Calculated properties

Rb3Rh (Fm-3m, No. 225) | r2SCANh | cell volume V: 575.2 Å³ | number of atoms in the cell: 16 | volume per atom: 35.95 Å³
LaYTaNbO8 (P2) | CHGNet 0.3.0+D3(BJ) (machine-learned potential) | cell volume V: 157.1 Å³ | number of atoms in the cell: 12
Ti2TaCN2 (Pmmn) | r2SCAN | cell volume V: 121.0 Å³ | number of atoms in the cell: 12 | volume per atom: 10.08 Å³
MnFeB2 (Pmc21) | MACE-MPA-0 (machine-learned potential) | cell volume V: 62.89 Å³ | number of formula units Z: 2
Fr2SiS3 (C2/m) | r2SCAN+rVV10 | cell volume V (Z = 4): 817.0 Å³
β-Si3N4 | PET-OMAD-S (machine-learned potential) | cell volume V (Z = 2): 146.9 Å³
tetragonal scheelite BiVO4 (I41/a) | MACE-MPA-0+D3(BJ) (machine-learned potential) | cell volume V: 308.8 Å³ | number of formula units Z: 4
Tl2Fe2HfMo6O24 (P-1) | r2SCAN+U | cell volume V (35 atoms): 581.7 Å³
Cd16PdTe15 (I-43m, No. 217) | r2SCAN | cell volume V (Z = 2): 2224 Å³
TaVP2 (Imm2, No. 44) | MACE-MPA-0 (machine-learned potential) | cell volume V (8 atoms): 115.1 Å³ | volume per atom: 14.39 Å³
tetragonal LaOF (P4/nmm, No. 129) | PET-OMAD-S (machine-learned potential) | cell volume V (6 atoms): 99.69 Å³ | volume per atom: 16.62 Å³
Mg2RhAl4Ge2 (I4/mmm, No. 139) | r2SCAN | cell volume V: 319.3 Å³ | number of atoms in the cell: 18